Simulation summary

Compound  Method  Remark  Schottky barrier Φp [eV]
crystalline CrPd on amorphous HfO2 with 7 O/nm² between them  r²SCAN with HSE06 band edges  a learned potential made the glass; doubtful  2.694
monolayer PbI2 on NiAl(110)  r²SCAN+rVV10 with HSE06 band edges  this method failed a lab check: a barrier's change between two contacts, against spectra  2.134
Fe3Lu gate on amorphous ZrO2  r²SCAN with HSE06 band edges  a learned potential made the glass; doubtful  4.196
InBi contact on β-Ga2O3(100)  r²SCAN with HSE06 band edges  this method failed its lab check  3.45